With r2SCAN+rVV10, we obtain for C22H16F6N4O8S2U in P-1 an average QTAIM charge of N of -1.33 e, an average QTAIM charge of H of 0.10 e, an average QTAIM charge of U of 3.03 e, an average QTAIM charge of C of 0.35 e, an average QTAIM charge of O of -1.26 e and an average QTAIM charge of S of 3.49 e.

With r2SCAN meta-GGA, we obtain for CsLiHfS3 in Cmcm an average QTAIM charge of Cs of 0.82 e, an average QTAIM charge of Li of 0.86 e, an average QTAIM charge of Hf of 2.27 e and an average QTAIM charge of S of -1.32 e.

With r2SCAN+U, we obtain for Na<sub>2</sub>Co(NO<sub>3</sub>)<sub>4</sub> in P2<sub>1</sub>/c an average QTAIM charge of Na of 0.91 e, an average QTAIM charge of Co of 1.45 e, an average QTAIM charge of N of 0.90 e and an average QTAIM charge of O of -0.57 e.

With r2SCAN meta-GGA, we obtain for sodium cuprate(III) (NaCuO<sub>2</sub>) in C2/m an average QTAIM charge of Na of 0.88 e, an average QTAIM charge of Cu of 1.26 e and an average QTAIM charge of O of -1.07 e.

Calculations on Rb<sub>3</sub>Bi<sub>2</sub>Br<sub>3</sub>Cl<sub>6</sub> in P321 with r2SCAN+rVV10 yield an average QTAIM charge of Rb of 0.90 e, an average QTAIM charge of Bi of 1.64 e, an average QTAIM charge of Br of -0.68 e and an average QTAIM charge of Cl of -0.65 e.

With r2SCAN+rVV10, we obtain for RbTlSb in C2/m an average QTAIM charge of Rb of 0.74 e, an average QTAIM charge of Tl of -0.03 e and an average QTAIM charge of Sb of -0.71 e.

With r2SCAN meta-GGA, we obtain for Ag4AuIn in C2/m an average QTAIM charge of Ag of -0.02 e, an average QTAIM charge of Au of -0.49 e and an average QTAIM charge of In of 0.55 e.

With r2SCAN+U, we obtain for Tl<sub>3</sub>PbNi<sub>2</sub>F<sub>9</sub> in P-3m1 an average QTAIM charge of Tl of 0.88 e, an average QTAIM charge of Pb of 1.60 e, an average QTAIM charge of Ni of 1.49 e and an average QTAIM charge of F of -0.80 e.

Calculations on BaPd<sub>2</sub>InAl in P4/nmm with r2SCAN meta-GGA yield an average QTAIM charge of Ba of 1.26 e, an average QTAIM charge of Pd of -1.41 e, an average QTAIM charge of In of 0.20 e and an average QTAIM charge of Al of 1.36 e.

Calculations on Sr<sub>2</sub>Pt<sub>5</sub>Si<sub>4</sub> in Fmmm with r2SCAN meta-GGA yield an average QTAIM charge of Sr of 1.45 e, an average QTAIM charge of Pt of -1.23 e and an average QTAIM charge of Si of 0.82 e.

Calculations on K<sub>2</sub>Dy<sub>2</sub>NpSe<sub>6</sub> in C2/m with r2SCAN+rVV10 yield an average QTAIM charge of K of 0.82 e, an average QTAIM charge of Dy of 1.89 e, an average QTAIM charge of Np of 1.92 e and an average QTAIM charge of Se of -1.22 e.

Calculations on C<sub>5</sub>H<sub>9</sub>Al<sub>3</sub>FN<sub>2</sub>O<sub>12</sub>P<sub>3</sub> in P-1 with r2SCAN+rVV10 yield an average QTAIM charge of F of -0.91 e.

With r2SCAN+U+rVV10, we obtain for KSn<sub>2</sub>VF<sub>8</sub> in P-1 an average QTAIM charge of K of 0.90 e, an average QTAIM charge of Sn of 1.61 e, an average QTAIM charge of V of 2.11 e and an average QTAIM charge of F of -0.78 e.

Calculations on iron(II) titanate (FeTiO<sub>3</sub>) in Cc with r2SCAN+U yield an average QTAIM charge of Fe of 1.49 e, an average QTAIM charge of Ti of 2.36 e and an average QTAIM charge of O of -1.28 e.

Calculations on CaGaBi2 in P4/mmm with r2SCAN+rVV10 yield an average QTAIM charge of Ca of 1.36 e, an average QTAIM charge of Ga of -0.16 e and an average QTAIM charge of Bi of -0.60 e.

With r2SCAN meta-GGA, we obtain for LaPt<sub>4</sub>B in P6/mmm an average QTAIM charge of La of 1.73 e, an average QTAIM charge of Pt of -0.51 e and an average QTAIM charge of B of 0.29 e.